DFT results

Q: What does SevenNet-l3i5 (machine-learned potential) give for Al2In3AsSb4 [R3m] (under biaxial strain of -1.5% in the (0001) plane, other dimensions fixed)?
A: The lowest ω_opt(Γ) (< 0 if imaginary) is 21.09 cm-1.

Q: What does GGA-PBEsol give for ZrSrSeO6 [P312] (fixed SrZrTeO6 cell)?
A: The lowest ω_opt(Γ) (< 0 if imaginary) is 92.75 cm-1, the direction-averaged optical dielectric constant is 3.963, the static refractive index n(0) averaged over directions is 1.991 and the signed birefringence (nε − nω) is -0.348.

Task: estimate the GGA-PBEsol result for cubic Ni4N ((001)-plane biaxial strain: -1.2%).
Answer: lowest ω_opt(Γ) (< 0 if imaginary) 67.44 cm-1

Task: estimate the MACE-MPA-0 (machine-learned potential) result for Pd2Ta [Cmcm] (under biaxial strain of +1.6% in the (001) plane, other dimensions fixed) (remark: doubtful).
Answer: lowest ω_opt(Γ) (< 0 if imaginary) 117.3 cm-1

Task: estimate the rVV10 result for BiS2 [P-1] (on the lattice of BiSe2).
Answer: lowest ω_opt(Γ) (< 0 if imaginary) 29.27 cm-1

Q: What does GGA-PBEsol give for TiHfCN [I41md]?
A: The lowest ω_opt(Γ) (< 0 if imaginary) is 173.8 cm-1, the phonon-limited basal-plane resistivity at 300 K is 15.25 μΩ-cm, the phonon-limited resistivity along the c axis at 300 K is 23.14 μΩ-cm, the EPC constant λ is 0.442 and the electron mean free path (EMFP) at 300 K is 6.693 nm.

Task: estimate the r²SCAN result for Sc2S3 [R-3] (at p = 0.5 GPa).
Answer: lowest ω_opt(Γ) (< 0 if imaginary) 131.4 cm-1, direction-averaged optical dielectric constant 6.991, static refractive index n(0) averaged over directions 2.644 and signed birefringence (nε − nω) -0.122

Q: What does HSE give for Al2InNAs2 [Imm2] ((100)-plane biaxial strain: -2.25%)?
A: The lowest ω_opt(Γ) (< 0 if imaginary) is 103.1 cm-1.

Task: estimate the GGA-PBEsol result for vacancy-ordered double perovskite TiCs2Cl6.
Answer: lowest ω_opt(Γ) (< 0 if imaginary) 49.26 cm-1

Task: estimate the HSE result for Ca3SeTe2 [Immm].
Answer: lowest ω_opt(Γ) (< 0 if imaginary) 76.39 cm-1

Q: What does GGA-PBEsol give for GaAuYLi [F-43m]?
A: The lowest ω_opt(Γ) (< 0 if imaginary) is 85.39 cm-1.

Task: estimate the BEEF-vdW result for In4Sb3P [Cm].
Answer: lowest ω_opt(Γ) (< 0 if imaginary) 25.32 cm-1

Task: estimate the Stillinger-Weber (force field) result for Cd4SSeTe2 [R3m].
Answer: lowest ω_opt(Γ) (< 0 if imaginary) 41.74 cm-1

Task: estimate the r2SCAN+D3(BJ) result for As2OSeS [P1] ((010)-plane biaxial strain: -2.4%).
Answer: lowest ω_opt(Γ) (< 0 if imaginary) 51.89 cm-1

Task: estimate the SevenNet-l3i5 (machine-learned potential) result for BaCaCdTe3 [Cmcm].
Answer: lowest ω_opt(Γ) (< 0 if imaginary) 17.73 cm-1

Task: estimate the vdW-DF2 result for WOCl4 [I4].
Answer: lowest ω_opt(Γ) (< 0 if imaginary) 73.15 cm-1

Q: What does LDA+SOC give for Ta2WIr [Fm-3m]?
A: The lowest ω_opt(Γ) (< 0 if imaginary) is 136.9 cm-1.

Task: estimate the DFT-LDA result for B4P3Sb [P3m1] (+1% uniaxial strain along [1-100]).
Answer: lowest ω_opt(Γ) (< 0 if imaginary) 109.1 cm-1

Q: What does r²SCAN give for ZnHgTe2 [I-42d] (at p = 3 GPa)?
A: The lowest ω_opt(Γ) (< 0 if imaginary) is 21.26 cm-1.

Q: What does PBEsol+D3 give for CsRb2As [Fm-3m]?
A: The lowest ω_opt(Γ) (< 0 if imaginary) is 59.37 cm-1.

Q: What does r2SCAN+rVV10 give for Ge3InGaTe6 [R3m]?
A: The lowest ω_opt(Γ) (< 0 if imaginary) is 23.25 cm-1.

Q: What does r²SCAN give for Mg2MnHf3Ir6 [Immm]?
A: The lowest ω_opt(Γ) (< 0 if imaginary) is 79.00 cm-1.

Task: estimate the DFT-LDA result for Sn2PbZnP3Sb [P1].
Answer: lowest ω_opt(Γ) (< 0 if imaginary) 54.44 cm-1

Task: estimate the GGA-PBEsol result for rhombohedral Sb [R-3m] (+1.12% shear strain between [1-100] and [0001]).
Answer: lowest ω_opt(Γ) (< 0 if imaginary) 92.06 cm-1

Task: estimate the r2SCAN+D3(BJ)-ATM result for ZnSr5O6 [C2/m].
Answer: lowest ω_opt(Γ) (< 0 if imaginary) -116.4 cm-1, direction-averaged optical dielectric constant 3.764 and static refractive index n(0) averaged over directions 1.940

Q: What does r²SCAN give for BeZn5S4Se2 [P3m1]?
A: The lowest ω_opt(Γ) (< 0 if imaginary) is 41.33 cm-1, the direction-averaged optical dielectric constant is 5.612, the static refractive index n(0) averaged over directions is 2.369 and the signed birefringence (nε − nω) is 0.016.

Task: estimate the PET-OMAD-S+D3(BJ) (machine-learned potential) result for In2AlP2As [I-4m2] (+1.6% biaxial strain in the (001) plane).
Answer: lowest ω_opt(Γ) (< 0 if imaginary) 52.88 cm-1, lattice thermal conductivity at 300 K, averaged over x, y and z 16.79 W/m-K, lattice thermal conductivity κ⊥ (normal to c) at 300 K 19.62 W/m-K and mean κ_lat of the monoisotopic crystal at T = 300 K 16.81 W/m-K

Q: What does PET-MAD-S 1.6 (machine-learned potential) give for NbTaSc2Ge2 [P-4m2]?
A: The lowest ω_opt(Γ) (< 0 if imaginary) is 112.8 cm-1.

Q: What does GGA-PBEsol give for Sr2As2O2Te3 [C2/m]?
A: The lowest ω_opt(Γ) (< 0 if imaginary) is 33.68 cm-1.

Task: estimate the HISS result for AgSrSi [P63/mmc] (fixed SrCuSi cell).
Answer: lowest ω_opt(Γ) (< 0 if imaginary) 74.95 cm-1

Task: estimate the HISS result for Ni3Au2Bi [P-6m2].
Answer: lowest ω_opt(Γ) (< 0 if imaginary) 29.75 cm-1

Q: What does GGA-PBEsol give for Mo2WZrSi8 [P4/mmm]?
A: The lowest ω_opt(Γ) (< 0 if imaginary) is 100.7 cm-1, the phonon-limited basal-plane resistivity at 300 K is 18.22 μΩ-cm, the phonon-limited resistivity along the c axis at 300 K is 64.47 μΩ-cm, the EPC constant λ is 0.378 and the electron mean free path (EMFP) at 300 K is 14.34 nm.